DFT results

r2SCAN with HSE06 band edges gives a germanium vacancy defect (v_Ge) in Ca3Ge2As4 in P21/c (site 4e at 0.21 0.63 0.03) (remark: further charges may be stable) a zero phonon line (electron capture at charge -2) of 0.74 eV, a relaxation energy (electron capture at charge -2) of 0.22 eV, a mean phonon energy (electron capture at charge -2) of 22 meV, a lower bound on the Huang Rhys factor (electron capture at charge -2) of 9.7, a classical barrier to nonradiative capture (electron capture at charge -2) of 0.32 eV and an emission peak if radiative (electron capture at charge -2) of 0.52 eV. PBEsol+DMFT gives NbPt in Amm2 a largest lasting moment of a d shell in the paramagnet of 0.162 μB, a largest instantaneous moment of a d shell of 1.752 μB and a mass enhancement of the quasiparticles of 1.115. r²SCAN predicts that Hg2GeO4 in Fddd has an energy above hull of 2 meV/atom, a cohesive energy of 3.32 eV/atom, a density of 8.60 g/cm³ and a formation energy with spin-orbit coupling of -1.004 eV/atom. r2SCAN+rVV10 predicts that Li2SnSe3 in Cc has a spontaneous polarisation of 48.0 μC/cm², a switching barrier upper bound of 65.9 meV/atom, a polar well depth upper bound of 24.2 meV/atom, an ideal switching field upper bound of 42.0 MV/cm and a non-polar reference's energy above the crystal of 24.2 meV/atom. r2SCAN+rVV10 with HSE06 band edges predicts that ScPd3(100)/ThO2(111), coincidence cell 3 (remark: this method failed a lab check: a barrier's change between two metals on one substrate) has an electron barrier of 2.95 eV and a hole barrier of 3.08 eV. r²SCAN gives Cu3InO6 in Cmmm a field gradient Vzz (In) of 15.1 ×10²¹ V/m², a field gradient's asymmetry (In) of 0.13, a quadrupole coupling size (In) of 281 MHz and a highest NQR line (In) of 46.8 MHz. r²SCAN gives Pd9GaSn2 in P4/mmm a resistivity times mean free path along worst axis of 15.0 ×10⁻¹⁶ Ω m². r2SCAN+rVV10 shifted to the HSE06 gap predicts that C7H8Cl3N4ORe in P-1 has a refractive index at 589 nm (at 33° from a) of 1.85, a refractive index at 589 nm (at 43° from c) of 1.92 and a refractive index at 589 nm (at 16° from b) of 1.98. r²SCAN predicts that Li2TlInI4 in P2/m has a lowest optical phonon at the zone centre (negative if imaginary) of 27.16 cm⁻¹, a mean electronic relative permittivity of 4.893 and a long-wavelength refractive index (mean over directions) of 2.212. HSE06 predicts that CsNa2CuO2 in Pnnm has a theoretical least direct gap of 3.42 eV and a theoretical band gap with spin-orbit coupling of 3.30 eV. r2SCAN+U gives Ba2AlV2F11 in P32 (remark: without LO-TO splitting) a highest zone-center phonon frequency of 720 cm-1. r2SCAN + spin-orbit coupling gives holes in NbIrSn in F-43m (remark: The undoped crystal's own electrons and holes change the coefficient by 10 μV/K or more up to 10¹⁸ per cm³ at 600 K and up to 10¹⁹ at 900 K, and the second set's often at heavier doping and lower temperature too. Those values, of which some even have their sign reversed, hang on the gap, and on giving electrons and holes the same relaxation time. HSE06 gives these bands a gap of 1.24 eV) a Seebeck coefficient at 300 K (doping 1e+18 per cm³) of 636 μV/K, a Seebeck coefficient at 300 K (doping 1e+19 per cm³) of 438 μV/K, a Seebeck coefficient at 300 K (doping 1e+20 per cm³) of 249 μV/K and a Seebeck coefficient at 300 K (doping 1e+21 per cm³) of 108 μV/K. r2SCAN+rVV10 with HSE06 band edges gives an aluminum interstitial defect (Al_i) in 2H-molybdenum disulfide in P63/mmc (remark: further charges may be stable) a transition level above valence band (+3/+2) of 0.14 eV, a transition level below conduction band (+3/+2) of 1.34 eV, a transition level above valence band (+2/+1) of 0.46 eV, a transition level below conduction band (+2/+1) of 1.02 eV, a transition level above valence band (+1/0) of 1.38 eV and a transition level below conduction band (+1/0) of 0.09 eV. PBEsol gives Rb2CaMgSb2 in Ima2 a volume of 36.5 Å³/atom. r²SCAN gives Li4SeO5 in C2/c a vibrational free energy (50 K) of 80 meV/atom, a vibrational free energy (100 K) of 79 meV/atom, a vibrational free energy (200 K) of 74 meV/atom, a vibrational free energy (298 K) of 62 meV/atom, a vibrational free energy (600 K) of -6 meV/atom and a vibrational free energy (1000 K) of -151 meV/atom. r²SCAN gives CaScAlSiO6 in P21/c (at 300 K) a frequency below which heat is carried in 100 nm grains (50%) of 104 cm-1 and a frequency below which heat is carried in 100 nm grains (90%) of 281 cm-1.